When C8H12N2S2Zn2 [Cmc21] is calculated with r2SCAN+rVV10, the 2p-projected electron count per N site in the occupied bands is 4.0, the DOS-weighted average of E − E_VBM over occupied N 2p states is -5.79 eV, the 1s-projected electron count per H site in the occupied bands is 0.6, the DOS-weighted average of E − E_VBM over occupied H 1s states is -6.20 eV, the 3d-projected electron count per Zn site in the occupied bands is 10 and the DOS-weighted average of E − E_VBM over occupied Zn 3d states is -5.42 eV. We ran r2SCAN on TlAcUO6 [P-31c] and found that its 6s-projected electron count per Tl site in the occupied bands is 0.7, its DOS-weighted average of E − E_VBM over occupied Tl 6s states is -5.48 eV, its 6p-projected electron count per Tl site in the occupied bands is 0.7, its DOS-weighted average of E − E_VBM over occupied Tl 6p states is -2.79 eV, its 6d-projected electron count per Ac site in the occupied bands is 0.9 and its DOS-weighted average of E − E_VBM over occupied Ac 6d states is -2.24 eV. When Zr3Rh2Ga4 [P-6] is calculated with r2SCAN, the 4p-projected electron count per Ga site in the occupied bands is 2.3 and the occupied Ga 4p band center relative to the Fermi level is -3.03 eV. When AgIrS2 [P63/mmc] is calculated with r2SCAN, the 4d-projected electron count per Ag site in the occupied bands is 9.8, the DOS-weighted average of E − E_VBM over occupied Ag 4d states is -3.93 eV, the 5d-projected electron count per Ir site in the occupied bands is 7.6, the DOS-weighted average of E − E_VBM over occupied Ir 5d states is -2.65 eV, the 3p-projected electron count per S site in the occupied bands is 4.5 and the DOS-weighted average of E − E_VBM over occupied S 3p states is -4.20 eV.